Computed values

With r2SCAN, we obtain for tetragonal HgThV$_{2}$O$_{8}$ (space group I$\bar{4}$m2, #119) a bulk elastic modulus of 132 GPa.

Calculations on monoclinic Pb$_{2}$Br$_{3}$Cl (space group C2/m, #12) with r2SCAN+rVV10 yield a hole effective mass at 12° from the c axis of 2.6 m_e, an effective mass of holes in the b direction of 3.0 m_e and a hole effective mass m$_{h}$* at 12° from the (100) normal of 7.2 m_e.

Calculations on Ca2NiAl3 (space group R-3m) with r2SCAN yield a real part of the dielectric constant at a wavelength of 633 nm of -5.5 and an ε″(633 nm) of 17.

With r2SCAN, we obtain for tetragonal CaHfNbIr$_{2}$ (space group I$\bar{4}$m2, #119) a DOS at E$_{F}$ with SOC of 0.53 per eV per atom and an E$_{coh}$ with spin-orbit coupling of 6.15 eV/atom.